Simulation summary

Crystal  Symmetry  Theory  Result
hexagonal Ca₂PtSi₃  P6/mmm  DFT (r2SCAN)  cell volume (Z = 2) 247.0 Å³; volume per atom 20.58 Å³
corundum-type indium oxide  R-3c  DFT (PBE)  cell volume (hexagonal axes) 397.5 Å³; number of formula units Z 6
orthorhombic molybdenum mononitride (MoN)  Pnma  DFT (PBEsol)  cell volume (8 atoms) 78.72 Å³
triclinic Li₅V₃Te₇O₃₀  P1  r2SCAN+U  cell volume 478.8 Å³; number of formula units Z 1
rhombohedral GeI₃  R-3  HSE06+D3  cell volume (hexagonal axes) 1119 Å³; number of atoms in the cell 24; volume per atom 46.64 Å³
Rb2CuAuC4  Pmmm  MS2  cell volume (8 atoms) 209.5 Å³
Ti6O  P-31m  GFN1-xTB (tight binding)  cell volume 110.6 Å³; number of atoms in the cell 7
HfTiSe2Te2  Pm  r2SCAN+D3(BJ)  cell volume 157.4 Å³; number of atoms in the cell 6
orthorhombic Ca₂AgSn  Amm2  DFT (PBEsol)  cell volume 217.4 Å³; number of atoms in the cell 8; volume per atom 27.18 Å³
monoclinic Y₆Ge₂SbSe₃  C2/m  r2SCAN+rVV10  cell volume 611.3 Å³; number of atoms in the cell 24
Pd10CdNi  C2/m  hybrid DFT (HSE06)  cell volume (Z = 2) 363.0 Å³
ZrCo3B2  P6/mmm  DFT (r2SCAN)  cell volume 60.86 Å³; number of atoms in the cell 6
orthorhombic TbFe₅Sn  Pnma  DFT (PBE)  cell volume (Z = 4) 424.5 Å³; volume per atom 15.16 Å³
triclinic Bi₃SbSTe₅  P1  r2SCAN+D3(BJ)  cell volume (10 atoms) 330.9 Å³
Ba5Re3O15(NO3)  P63cm  DFT (r2SCAN)  cell volume 848.3 Å³; number of formula units Z 2
Ti2Al2N  R-3m  DFT (PBEsol)  cell volume (hexagonal axes) 212.4 Å³; number of formula units Z 3